Simulation summary

formula	symmetry	method	principal EFG component Vzz at the Cs site [×10²¹ V/m²]	electric field gradient asymmetry η at the cesium nucleus	absolute value of eQV_zz/h at the cesium nucleus [MHz]	frequency of the uppermost Cs NQR line [MHz]	principal EFG component Vzz at the K site [×10²¹ V/m²]	electric field gradient asymmetry η at the potassium nucleus
CsKThBr₆ (cesium potassium thorium bromide)	P3̄1c, #163	r2SCAN+rVV10	2.89	0.00	0.239	0.051	0.57	0.00